DFT results

| crystal | symmetry | system | method | remark | result |
|---|---|---|---|---|---|
| NbWMo2B4 | Amm2 | - | DFT-r2SCAN | - | reflectivity for light of wavelength 450 nm 50 %; reflectivity for light of wavelength 550 nm 52 %; reflectivity for light of wavelength 633 nm 56 %; reflectivity for light of wavelength 650 nm 58 % |
| orthorhombic K2 Mn1 Te2 | Ibam | - | r2SCAN+rVV10 | - | average vibrational frequency of the potassium atoms 104 cm⁻¹; average vibrational frequency of the manganese atoms 157 cm⁻¹; average vibrational frequency of the tellurium atoms 85 cm⁻¹ |
| hexagonal Cu1 Ge2 La2 Pd1 | P-6m2 | - | PET-OMat-S (machine-learned potential) | - | lowest zone-center optical phonon frequency (negative if imaginary) -34.26 cm⁻¹ |
| rhombohedral C1 Ge1 Si8 | R3m | biaxially strained by +1.5% in the (10-10) plane | DFT-r2SCAN | - | lowest zone-center optical phonon frequency (negative if imaginary) 76.50 cm⁻¹ |
| hexagonal Ga3 Hf3 Sb3 Ti7 | P-62m | - | Eliashberg theory (on r2SCAN's linear response, with PBEsol's spin-orbit correction) | - | electronic heat capacity coefficient calculated with r2SCAN, after any correction for spin-orbit interaction 23.20 mJ/(mol K²); anisotropic Eliashberg Tc (r2SCAN, with any spin-orbit correction) 0.0 K; electron-phonon coupling strength 0.27; isotropic Eliashberg Tc 0.0 K; λep⟨(ħω)²⟩ in r²SCAN, including any correction for spin–orbit coupling 115 meV²; Allen-Dynes logarithmic average frequency ωln (r2SCAN, any SOC correction included) 16.6 meV |
| Zr4NiPdGe2Si2 | Cm | - | PET-OMat-S (machine-learned potential) | without LO-TO splitting | highest optical phonon frequency at Γ 386 cm⁻¹ |
| kravtsovite (PdAg₂S) | - | - | MACE-MPA-0 (machine-learned potential) | - | bulk modulus K 71 GPa |
| rutile tin dioxide | - | nitrogen-for-oxygen substitution complexed with the oxygen vacancy (NO–VO) | DFT-HSE06 | - | total magnetic moment in charge state +2 1 μB; total magnetic moment in charge state +1 0 μB |